First-principles data

Q: What does HSE06 give for the (102) face of Cu4ZnFeGe2S8 [Amm2, no. 38] (outermost layer Cu2S2, subsurface FeGeS2, from the bulk band edges)?
A: The VBM depth below vacuum is 5.85 eV.

Q: What does r2SCAN+U give for BaSr2CrO5 [I4/mcm, no. 140] (absolute temperature 300 K)?
A: The grain-interior phonon thermal conductivity parallel to a at 100 nm grain size is 1.6 W/mK, the lattice thermal conductivity along the b axis within a single 100 nm grain is 1.6 W/mK and the intragranular κ_lat along the c axis (grain size 100 nm) is 1.5 W/mK.

Task: estimate the SevenNet-0 (machine-learned potential) result for Pt6InAl [P4/mmm, no. 123].
Answer: E_form -0.54 eV atom⁻¹

Task: estimate the r2SCAN with HSE06 band edges result for Sr vacancy in Ba2SrTeO6 [R-3].
Answer: emission FWHM at room temperature for electron capture in charge state -1 0.73 eV

Q: What does Stillinger-Weber (force field) give for Zn5STe4 [R3m]?
A: The bulk modulus B is 69 GPa.

Task: estimate the r²SCAN result for α-Na3PS4.
Answer: bandgap pressure coefficient αP -51.9 meV/GPa, calculated volumetric deformation potential of the energy gap 1.38 eV, calculated derivative of the smallest direct gap with respect to ln V 1.38 eV and bulk modulus under hydrostatic loading 26.7 GPa

Q: What does r²SCAN give for the (112) face of Pd5GaAs [P4/mmm, no. 123] (outermost layer 2 Pd, subsurface PdGaAs)?
A: The change in distance of the outermost Pd atoms from the slab midplane on relaxation is -0.14 angstrom.

Q: What does GGA-PBEsol give for WSe3 [Pm-3m, no. 221] (remark: doubtful)?
A: The lowest zone-center optical phonon frequency (negative if imaginary) is -57.89 cm⁻¹.

Q: What does r2SCAN+rVV10 give for Sb2As [C2/m, no. 12]?
A: The elastic constant C11 is 108 GPa, the elastic constant C12 is 70.8 GPa, the elastic constant C13 is -4.9 GPa, the elastic constant C22 is 104 GPa, the elastic constant C23 is -2.8 GPa and the elastic constant C33 is 89.0 GPa.

Task: estimate the LDA result for ZrPdGe2 [P4/nmm] (on the lattice of ZrCoGe2).
Answer: density of electronic states g(E) within roughly 0.2 eV on either side of the Fermi level 0.497 states/eV per atom

Q: What does r²SCAN give for Pt6AlGe [P4/mmm, no. 123] (remark: metallic, and in good metals electrons carry most of the heat)?
A: The B/G is 3.04, the compressional wave velocity is 4.41 km s⁻¹, the shear wave velocity is 2.11 km s⁻¹, the average speed of sound is 2.37 km s⁻¹, the Debye temperature is 287 K and the minimum lattice thermal conductivity κ_min is 0.79 W/mK.

Task: estimate the r2SCAN+rVV10 result for C8H12CoN2O4S [Pmc21, no. 26].
Answer: bandgap pressure coefficient αP -26.9 meV/GPa, calculated volumetric deformation potential of the energy gap 0.91 eV, calculated derivative of the smallest direct gap with respect to ln V 0.91 eV, d(log moment)/d(log volume) 0.01 and bulk modulus under hydrostatic loading 33.9 GPa

Task: estimate the r²SCAN result for CaAlC2 [R-3m, no. 166].
Answer: E_form -0.21 eV atom⁻¹

Task: estimate the HSE06 with r2SCAN's spin-orbit shift result for the Sb2Te3/MoO3 vdW heterojunction (remark: unreliable, as it has next to no gap).
Answer: calculated band gap of MoO3 3.04 eV

Task: estimate the GGA-PBEsol result for NaGaH4 [Cmcm].
Answer: lowest zone-center optical phonon frequency (negative if imaginary) 27.65 cm⁻¹, one-third of the trace of the high-frequency dielectric tensor 3.104 and zero-frequency electronic refractive index (directional average) 1.762

Q: What does r²SCAN give for Ag4ZnAl2 [R-3m, no. 166]?
A: The Ag-4d N(EF) per eV per Ag atom is 0.055, the Zn-3d N(EF) per eV per Zn atom is 0.009 and the Al-3p N(EF) per eV per Al atom is 0.47.

Task: estimate the r2SCAN+rVV10 result for a film of Pnma Cr3C2(100) on Fddd Sc2Te3(001) (remark: this method failed a lab check: work of separation).
Answer: ideal work of separation 1.66 J m⁻²

Task: estimate the CHGNet 0.3.0 (machine-learned potential) result for CdMnOS [P4/nmm] (remark: not the ground state; without LO-TO splitting).
Answer: highest phonon wavenumber at q = 0 (without LO–TO splitting) 462 cm⁻¹

Task: estimate the GGA-PBEsol result for CaCdZn2Te4 [P-4m2, no. 115] (remark: doubtful).
Answer: static εr 10.8

Task: estimate the r²SCAN result for La3Pd4Ge4 [Immm].
Answer: plasma frequency along the a axis 4.0 eV, plasma frequency along the b axis 3.5 eV and ωp (E ∥ c) 2.6 eV

Q: What does r²SCAN give for Mg2AuZn3 [Fmmm, no. 69]?
A: The D(EF) is 0.24 per eV per atom.

Task: estimate the HSE06 result for a Br substitutional on S in SrS2 [I4/mcm, no. 140].
Answer: (+/0) CTL above the VBM 0.77 eV, (+/0) CTL below the CBM 1.58 eV, (0/-) CTL above the VBM 0.95 eV and (0/-) CTL below the CBM 1.40 eV

Q: What does r2SCAN+rVV10 give for Ba2Pd3Bi5 [Ibam, no. 72]?
A: The D(EF) is 0.42 per eV per atom.

Q: What does r²SCAN give for Ba4BiSn3O12 [Im-3m, no. 229]?
A: The unscreened Drude ħω_p is 1.92 eV, the lowest plasmon energy ħω_pl is 0.86 eV, the interband threshold energy Eib is 1.90 eV, the above-plasmon transparency window width is 1.04 eV, the solar-weighted absorptance of an optically thick sample is 83 % and the luminous transmittance T_lum for a 10 nm thin film is 86 %.